PET-OMAD-S (machine-learned potential) gives NbV3C3Si [Immm, No. 71] a G_VRH of 102.8 GPa, an E_Hill of 268.4 GPa, a Poisson's ratio (Voigt–Reuss–Hill average) of 0.305, a polycrystalline longitudinal sound velocity of 7.856 km s⁻¹, a S-wave velocity of the polycrystalline material of 4.159 km s⁻¹ and a Debye temperature derived from elastic moduli of 625.8 K. rev-vdW-DF2 predicts that WOSCl6 [P1, No. 1] has a volume of 24.5 Å³ per atom. DFT-r2SCAN predicts that YRh3Ga2 [Imma] has a calculated VBM–CBM gap of 0.00 eV. DFT-HSE06 gives Tl3VO4 (thallium vanadium oxide) [Imm2, No. 44] a calculated minimum direct band gap of 3.58 eV. strained cells' stresses (r²SCAN) predicts that BeP2N4 [Fd-3m, No. 227] (temperature: 300, bands: hse06, carriers: electrons, doping: 19) has a longitudinal elastic modulus (AMSET input) of 650 GPa. DFT-r2SCAN gives ScPtP (scandium platinum phosphide) [Pnma, No. 62] a shear modulus μ of 69 GPa and a Young's modulus (Y) of 180 GPa. DFT-r2SCAN predicts that RbCaRhH6 [F-43m] has a clamped-ion dielectric permittivity ε(∞) of 3.53, a frequency of the softest optical mode at the Brillouin-zone center of 97 cm⁻¹, a top of the phonon spectrum at Γ with the LO–TO correction applied of 1897 cm⁻¹ and a mean infrared-active phonon frequency of 101 cm⁻¹. DFT-r2SCAN predicts that BaAgP7 (barium silver phosphide) [P21, No. 4] has a ρ of 3.31 g/cc, an E_compound − E_competing phases of 51 meV per atom and an E_coh per atom of 3.54 eV per atom. DFT-r2SCAN gives Li4Mg2Ru2O9 (lithium magnesium ruthenium oxide) [C2/m, No. 12] a ΔHf of -1.95 eV per atom. r²SCAN+D4 predicts that Hg2WO4 (mercury tungsten oxide) [C2/c, No. 15] has a ΔHf of -1.51 eV per atom. Experimentally, Hg2WO4 (phase not stated) has a formation enthalpy of -958 kJ/mol (298 K). DFT-HSE06 gives LuInS3 (lutetium indium sulfide) [R-3, No. 148] a calculated minimum direct band gap of 3.03 eV, a ρ of 5.57 g/cc and an E_compound − E_competing phases of 44 meV per atom. r²SCAN+rVV10 gives CsScCl3 [P63/mmc] (remark: the magnetic order is undecided) a highest magnetic moment on any atom of 0.27 Bohr magnetons, a magnetic polarization J of 0.00 T, an absolute spin polarisation at the Fermi level of 0.0 % and a magnetic energy difference ΔE = E_other − EFM (lowest-energy other order) of -1 meV per magnetic atom. DFT-PBEsol predicts that Li2ZrN2 (lithium zirconium nitride) [P-3m1, No. 164] (-1% axial strain in the [11-20] direction) has a volume of 9.9 Å³ per atom. r²SCAN+U predicts that FeIn3O6 (iron indium oxide) [Ia-3, No. 206] has a ΔHf of -1.84 eV per atom. DFT-PBEsol predicts that WSiAs [P4/nmm, No. 129] has a C33 of 313.9 GPa, a C44 of 99.73 GPa, a Poisson's ratio (Voigt–Reuss–Hill average) of 0.302, a polycrystalline longitudinal sound velocity of 5.365 km s⁻¹, a S-wave velocity of the polycrystalline material of 2.860 km s⁻¹ and a Debye temperature derived from elastic moduli of 383.8 K. r²SCAN+D4 gives As8S14 [P-1, No. 2] a ΔHf of -0.04 eV per atom.